DFT results

LiTcO4·3H2O in P63mc | r2SCAN+rVV10 and r2SCAN | piezoelectric stress coefficient e_33 maximized over crystal orientation 0.04 C/m2 | longitudinal piezoelectric d constant maximised over direction 0.8 pC/N | highest piezoelectric d constant for shear deformation 1.5 pC/N | hydrostatic piezoelectric strain coefficient (magnitude) 1.6 pC/N | longitudinal piezoelectric g constant maximised over direction 17.5 mV m/N | highest thickness coupling coefficient k_t² 0.1 %
Ba5Re3O15Br in P63cm | r2SCAN | piezoelectric stress coefficient e_33 maximized over crystal orientation 0.47 C/m2 | longitudinal piezoelectric d constant maximised over direction 7.8 pC/N | highest piezoelectric d constant for shear deformation 10.4 pC/N | hydrostatic piezoelectric strain coefficient (magnitude) 2.2 pC/N | longitudinal piezoelectric g constant maximised over direction 82.4 mV m/N | highest thickness coupling coefficient k_t² 2.6 %
GaCrSbO6 in P42nm | r2SCAN+U and HSE06 | piezoelectric stress coefficient e_33 maximized over crystal orientation 0.18 C/m2 | longitudinal piezoelectric d constant maximised over direction 1.2 pC/N | highest piezoelectric d constant for shear deformation 2.9 pC/N | hydrostatic piezoelectric strain coefficient (magnitude) 0.2 pC/N | longitudinal piezoelectric g constant maximised over direction 6.4 mV m/N | highest thickness coupling coefficient k_t² 0.1 %
ordered Ba0.5Sr0.5MgF4 in I-4 | r2SCAN | piezoelectric stress coefficient e_33 maximized over crystal orientation 0.21 C/m2 | hydrostatic piezoelectric strain coefficient (magnitude) 0.0 pC/N | highest thickness coupling coefficient k_t² 0.5 % | maximum e_31,f 0.33 C/m2 | highest piezoelectric harvester figure of merit 1.2 GPa
AgGa5Se4S4 in P-42m | r2SCAN | piezoelectric stress coefficient e_33 maximized over crystal orientation 0.11 C/m2 | longitudinal piezoelectric d constant maximised over direction 2.2 pC/N | highest piezoelectric d constant for shear deformation 4.3 pC/N | hydrostatic piezoelectric strain coefficient (magnitude) 0.0 pC/N | longitudinal piezoelectric g constant maximised over direction 25.8 mV m/N | highest thickness coupling coefficient k_t² 0.2 %
LaYCu2O2Se2 in P4mm | r2SCAN | piezoelectric stress coefficient e_33 maximized over crystal orientation 0.58 C/m2 | longitudinal piezoelectric d constant maximised over direction 13.3 pC/N | highest piezoelectric d constant for shear deformation 33.7 pC/N | hydrostatic piezoelectric strain coefficient (magnitude) 1.5 pC/N | longitudinal piezoelectric g constant maximised over direction 70.6 mV m/N | highest thickness coupling coefficient k_t² 1.5 %
Ba2ScAlS5 in Cmc21 | r2SCAN+rVV10 and r2SCAN | piezoelectric stress coefficient e_33 maximized over crystal orientation 0.11 C/m2 | longitudinal piezoelectric d constant maximised over direction 6.1 pC/N | highest piezoelectric d constant for shear deformation 11.5 pC/N | hydrostatic piezoelectric strain coefficient (magnitude) 1.4 pC/N | longitudinal piezoelectric g constant maximised over direction 55.8 mV m/N | highest thickness coupling coefficient k_t² 0.2 %
Sr2Zn2O2SeS in P3m1 | r2SCAN | piezoelectric stress coefficient e_33 maximized over crystal orientation 0.47 C/m2 | longitudinal piezoelectric d constant maximised over direction 7.3 pC/N | highest piezoelectric d constant for shear deformation 12.5 pC/N | hydrostatic piezoelectric strain coefficient (magnitude) 1.3 pC/N | longitudinal piezoelectric g constant maximised over direction 83.3 mV m/N | highest thickness coupling coefficient k_t² 2.1 %
GaCrTeO6 in P42nm | r2SCAN+U and HSE06 | piezoelectric stress coefficient e_33 maximized over crystal orientation 0.05 C/m2 | longitudinal piezoelectric d constant maximised over direction 0.2 pC/N | highest piezoelectric d constant for shear deformation 0.3 pC/N | hydrostatic piezoelectric strain coefficient (magnitude) 0.1 pC/N | longitudinal piezoelectric g constant maximised over direction 2.0 mV m/N | highest thickness coupling coefficient k_t² 0.0 %
MgZn2WO6 in R3 | r2SCAN | piezoelectric stress coefficient e_33 maximized over crystal orientation 1.68 C/m2 | longitudinal piezoelectric d constant maximised over direction 8.9 pC/N | highest piezoelectric d constant for shear deformation 11.4 pC/N | hydrostatic piezoelectric strain coefficient (magnitude) 2.9 pC/N | longitudinal piezoelectric g constant maximised over direction 26.4 mV m/N | highest thickness coupling coefficient k_t² 3.4 %
barium zinc fluoride in Cmc21 | r2SCAN | piezoelectric stress coefficient e_33 maximized over crystal orientation 0.68 C/m2 | longitudinal piezoelectric d constant maximised over direction 12.5 pC/N | highest piezoelectric d constant for shear deformation 23.7 pC/N | hydrostatic piezoelectric strain coefficient (magnitude) 7.6 pC/N | longitudinal piezoelectric g constant maximised over direction 132 mV m/N | highest thickness coupling coefficient k_t² 5.9 %
MgV3O6 in P1 | r2SCAN+U and HSE06 | piezoelectric stress coefficient e_33 maximized over crystal orientation 1.10 C/m2 | longitudinal piezoelectric d constant maximised over direction 22.4 pC/N | highest piezoelectric d constant for shear deformation 26.8 pC/N | hydrostatic piezoelectric strain coefficient (magnitude) 16.2 pC/N | longitudinal piezoelectric g constant maximised over direction 177 mV m/N | highest thickness coupling coefficient k_t² 12.2 %